DFT results

Mg5Pd6Au intermetallic (Immm) was studied in r²SCAN, where its 400–700 nm absorption cross section per volume of a sphere in water in the small-particle limit equals 26 μm²/μm³ and its 700–1350 nm absorption cross section per volume of a sphere in water in the small-particle limit equals 4.4 μm²/μm³.
Within r²SCAN, amorphous Si94Al6 oxynitride with 28% N (remark: a learned potential made the glass) is found to have a zero-frequency dielectric constant of 5.08.